Q: What does r2SCAN give for W<sub>2</sub>O<sub>3</sub>(PO<sub>4</sub>)<sub>2</sub> (P2<sub>1</sub>/m, monoclinic)?
A: The formation energy per atom is -2.31 eV per atom.

Q: What does PBEsol give for Cd<sub>4</sub>Mg<sub>2</sub>STe<sub>5</sub> (P3m1, trigonal)?
A: The formation energy per atom is -0.58 eV per atom.

Task: estimate the LDA result for CdZn<sub>6</sub>S<sub>7</sub> (R3m, rhombohedral) (remark: doubtful: it includes the strain energy of another functional's geometry).
Answer: formation energy per atom -0.83 eV per atom

Task: estimate the r2SCAN result for RbK₂TbV₂O₈ (P3̄m1).
Answer: formation energy per atom -2.81 eV per atom

Task: estimate the r2SCAN result for cristobalite-type BAsO4 (I-4).
Answer: formation energy per atom -1.82 eV per atom

Q: What does r2SCAN+rVV10 give for Ca<sub>2</sub>PuTe<sub>3</sub> (Immm, orthorhombic)?
A: The formation energy per atom is -1.74 eV per atom.

Task: estimate the revTPSS result for Zr<sub>3</sub>Sb (I-4, tetragonal).
Answer: formation energy per atom -0.53 eV per atom

Task: estimate the r2SCAN result for Ru4ZrGe3 (Im-3m).
Answer: formation energy per atom -0.39 eV per atom

Task: estimate the r2SCAN result for YSc3GaN5 (R3m).
Answer: formation energy per atom -1.69 eV per atom

Task: estimate the r2SCAN result for PdS<sub>2</sub> (Pnnm, orthorhombic).
Answer: formation energy per atom -0.26 eV per atom
Experiment gives PdS2 (Pbca) a formation enthalpy of -81.2 kJ/mol (298 K).

Task: estimate the r2SCAN result for PaPd₆Tl (P4/mmm).
Answer: formation energy per atom -0.61 eV per atom

Q: What does vdW-DF-cx give for Ca<sub>2</sub>SnSe<sub>2</sub>S<sub>2</sub> (Pbam, orthorhombic)?
A: The formation energy per atom is -1.47 eV per atom.